Calculated properties

| Crystal | Symmetry | Case | Method | Remark | Result |
|---|---|---|---|---|---|
| CsGaHP3O10 | C2, #5 | CB electrons | r2SCAN+SOC | - | Seebeck coefficient at 600 K (doping 1e+18 per cm³) -493 μV/K; Seebeck coefficient at 600 K (doping 1e+19 per cm³) -297 μV/K; Seebeck coefficient at 600 K (doping 1e+20 per cm³) -123 μV/K |
| GaAl2N3 | Cm, #8 | CB electrons | r2SCAN+SOC | - | Seebeck coefficient at 600 K (doping 1e+18 per cm³) -418 μV/K; Seebeck coefficient at 600 K (doping 1e+19 per cm³) -227 μV/K; Seebeck coefficient at 600 K (doping 1e+20 per cm³) -78 μV/K |
| lithium orthogermanate (Li4GeO4) | Cmcm, #63 | hole-type charge carriers | r2SCAN+SOC | - | Seebeck coefficient at 600 K (doping 1e+18 per cm³) 840 μV/K; Seebeck coefficient at 600 K (doping 1e+19 per cm³) 642 μV/K; Seebeck coefficient at 600 K (doping 1e+20 per cm³) 444 μV/K; Seebeck coefficient at 600 K (doping 1e+21 per cm³) 252 μV/K |
| Bi3InS6 | R3m, #160 | CB electrons | r2SCAN+SOC | The undoped crystal's own electrons and holes change the coefficient by 10 μV/K or more up to 10¹⁹ per cm³ at 900 K, and the second set's often at heavier doping and lower temperature too. Those values hang on the gap, and on giving electrons and holes the same relaxation time. r2SCAN usually makes a gap too narrow. HSE06 gives these bands a gap of 0.81 eV | Seebeck coefficient at 600 K (doping 1e+18 per cm³) -440 μV/K; Seebeck coefficient at 600 K (doping 1e+19 per cm³) -251 μV/K; Seebeck coefficient at 600 K (doping 1e+20 per cm³) -80 μV/K |
| LiBeN | P2_1/c, #14 | CB electrons | r2SCAN+SOC | - | Seebeck coefficient at 600 K (doping 1e+18 per cm³) -519 μV/K; Seebeck coefficient at 600 K (doping 1e+19 per cm³) -323 μV/K; Seebeck coefficient at 600 K (doping 1e+20 per cm³) -143 μV/K |
| ZnIn2GeN4 | I-42m, #121 | CB electrons | r2SCAN+SOC | The undoped crystal's own electrons and holes change the coefficient by 10 μV/K or more up to 10¹⁸ per cm³ at 900 K, and the second set's often at heavier doping and lower temperature too. Those values hang on the gap, and on giving electrons and holes the same relaxation time. r2SCAN usually makes a gap too narrow. HSE06 gives these bands a gap of 1.54 eV | Seebeck coefficient at 600 K (doping 1e+18 per cm³) -292 μV/K; Seebeck coefficient at 600 K (doping 1e+19 per cm³) -126 μV/K |
| Ba2PCl | R-3m, #166 | CB electrons | r2SCAN+SOC | - | Seebeck coefficient at 600 K (doping 1e+18 per cm³) -601 μV/K; Seebeck coefficient at 600 K (doping 1e+19 per cm³) -403 μV/K; Seebeck coefficient at 600 K (doping 1e+20 per cm³) -213 μV/K; Seebeck coefficient at 600 K (doping 1e+21 per cm³) -70 μV/K |
| Ti(PO4)F | C2/c, #15 | CB electrons | r2SCAN+SOC | - | Seebeck coefficient at 600 K (doping 1e+18 per cm³) -774 μV/K; Seebeck coefficient at 600 K (doping 1e+19 per cm³) -575 μV/K; Seebeck coefficient at 600 K (doping 1e+20 per cm³) -378 μV/K; Seebeck coefficient at 600 K (doping 1e+21 per cm³) -186 μV/K |
| benitoite (BaTiSi3O9) | - | CB electrons | HSE06+SOC | The electrons are so heavy that they may hop rather than move in bands, which the calculation assumes | Seebeck coefficient at 600 K (doping 1e+18 per cm³) -858 μV/K; Seebeck coefficient at 600 K (doping 1e+19 per cm³) -660 μV/K; Seebeck coefficient at 600 K (doping 1e+20 per cm³) -461 μV/K; Seebeck coefficient at 600 K (doping 1e+21 per cm³) -261 μV/K |
| GaAl7N8 | Cm, #8 | CB electrons | r2SCAN+SOC | - | Seebeck coefficient at 600 K (doping 1e+18 per cm³) -430 μV/K; Seebeck coefficient at 600 K (doping 1e+19 per cm³) -238 μV/K; Seebeck coefficient at 600 K (doping 1e+20 per cm³) -84 μV/K |
| LaPdBi | F-43m | holes | HSE06+SOC | - | Seebeck coefficient at 600 K (doping 1e+18 per cm³) 47 μV/K; Seebeck coefficient at 600 K (doping 1e+19 per cm³) 164 μV/K; Seebeck coefficient at 600 K (doping 1e+20 per cm³) 102 μV/K |
| LiNbO3-type lithium tantalate | - | CB electrons | HSE06+SOC | - | Seebeck coefficient at 600 K (doping 1e+18 per cm³) -769 μV/K; Seebeck coefficient at 600 K (doping 1e+19 per cm³) -570 μV/K; Seebeck coefficient at 600 K (doping 1e+20 per cm³) -374 μV/K; Seebeck coefficient at 600 K (doping 1e+21 per cm³) -188 μV/K |
| BaZnPF | P4/nmm | electrons | r2SCAN+SOC | The undoped crystal's own electrons and holes change the coefficient by 10 μV/K or more up to 10¹⁸ per cm³ at 900 K, and the second set's often at heavier doping and lower temperature too. Those values hang on the gap, and on giving electrons and holes the same relaxation time. r2SCAN usually makes a gap too narrow. HSE06 gives these bands a gap of 1.19 eV | Seebeck coefficient at 600 K (doping 1e+18 per cm³) -466 μV/K; Seebeck coefficient at 600 K (doping 1e+19 per cm³) -275 μV/K; Seebeck coefficient at 600 K (doping 1e+20 per cm³) -98 μV/K |
| bismuth oxide (Bi2O3) | P6_3mc, #186 | hole-type charge carriers | HSE06+SOC | - | Seebeck coefficient at 600 K (doping 1e+18 per cm³) 714 μV/K; Seebeck coefficient at 600 K (doping 1e+19 per cm³) 515 μV/K; Seebeck coefficient at 600 K (doping 1e+20 per cm³) 316 μV/K; Seebeck coefficient at 600 K (doping 1e+21 per cm³) 114 μV/K |
| Ca2Bi2O5 | P21/c | electrons | HSE06+SOC | - | Seebeck coefficient at 600 K (doping 1e+18 per cm³) -645 μV/K; Seebeck coefficient at 600 K (doping 1e+19 per cm³) -447 μV/K; Seebeck coefficient at 600 K (doping 1e+20 per cm³) -250 μV/K; Seebeck coefficient at 600 K (doping 1e+21 per cm³) -66 μV/K |
| MgSn(PO4)2 | C2/m, #12 | hole-type charge carriers | HSE06+SOC | - | Seebeck coefficient at 600 K (doping 1e+18 per cm³) 758 μV/K; Seebeck coefficient at 600 K (doping 1e+19 per cm³) 560 μV/K; Seebeck coefficient at 600 K (doping 1e+20 per cm³) 362 μV/K; Seebeck coefficient at 600 K (doping 1e+21 per cm³) 168 μV/K |
| Mg2AuGaSe4 | I-42m, #121 | CB electrons | HSE06+SOC | - | Seebeck coefficient at 600 K (doping 1e+18 per cm³) -347 μV/K; Seebeck coefficient at 600 K (doping 1e+19 per cm³) -164 μV/K; Seebeck coefficient at 600 K (doping 1e+20 per cm³) -50 μV/K |
| cesium metaphosphate (CsPO3) | Pnma, #62 | hole-type charge carriers | HSE06+SOC | The holes are so heavy that they may hop rather than move in bands, which the calculation assumes | Seebeck coefficient at 600 K (doping 1e+18 per cm³) 811 μV/K; Seebeck coefficient at 600 K (doping 1e+19 per cm³) 613 μV/K; Seebeck coefficient at 600 K (doping 1e+20 per cm³) 415 μV/K; Seebeck coefficient at 600 K (doping 1e+21 per cm³) 219 μV/K |
| Rb3NaBe2F8 | P-3m1, #164 | hole-type charge carriers | HSE06+SOC | The holes are so heavy that they may hop rather than move in bands, which the calculation assumes | Seebeck coefficient at 600 K (doping 1e+18 per cm³) 852 μV/K; Seebeck coefficient at 600 K (doping 1e+19 per cm³) 654 μV/K; Seebeck coefficient at 600 K (doping 1e+20 per cm³) 456 μV/K; Seebeck coefficient at 600 K (doping 1e+21 per cm³) 257 μV/K |
| ZnGaAlO4 | Imma | holes | r2SCAN+SOC | - | Seebeck coefficient at 600 K (doping 1e+18 per cm³) 858 μV/K; Seebeck coefficient at 600 K (doping 1e+19 per cm³) 659 μV/K; Seebeck coefficient at 600 K (doping 1e+20 per cm³) 461 μV/K; Seebeck coefficient at 600 K (doping 1e+21 per cm³) 265 μV/K |
| CaBeB2O5 | P2_1/c, #14 | hole-type charge carriers | HSE06+SOC | The holes are so heavy that they may hop rather than move in bands, which the calculation assumes | Seebeck coefficient at 600 K (doping 1e+18 per cm³) 798 μV/K; Seebeck coefficient at 600 K (doping 1e+19 per cm³) 599 μV/K; Seebeck coefficient at 600 K (doping 1e+20 per cm³) 401 μV/K; Seebeck coefficient at 600 K (doping 1e+21 per cm³) 206 μV/K |
| Sr6Y2Al4O15 | C2, #5 | hole-type charge carriers | r2SCAN+SOC | The holes are so heavy that they may hop rather than move in bands, which the calculation assumes | Seebeck coefficient at 600 K (doping 1e+18 per cm³) 798 μV/K; Seebeck coefficient at 600 K (doping 1e+19 per cm³) 600 μV/K; Seebeck coefficient at 600 K (doping 1e+20 per cm³) 402 μV/K; Seebeck coefficient at 600 K (doping 1e+21 per cm³) 210 μV/K |
| Ba2DyNbO6 | Fm-3m | holes | HSE06 | - | Seebeck coefficient at 600 K (doping 1e+18 per cm³) 816 μV/K; Seebeck coefficient at 600 K (doping 1e+19 per cm³) 618 μV/K; Seebeck coefficient at 600 K (doping 1e+20 per cm³) 420 μV/K; Seebeck coefficient at 600 K (doping 1e+21 per cm³) 223 μV/K |
| zinc silicate-I | - | hole-type charge carriers | r2SCAN+SOC | The holes are so heavy that they may hop rather than move in bands, which the calculation assumes | Seebeck coefficient at 600 K (doping 1e+18 per cm³) 780 μV/K; Seebeck coefficient at 600 K (doping 1e+19 per cm³) 582 μV/K; Seebeck coefficient at 600 K (doping 1e+20 per cm³) 385 μV/K; Seebeck coefficient at 600 K (doping 1e+21 per cm³) 197 μV/K |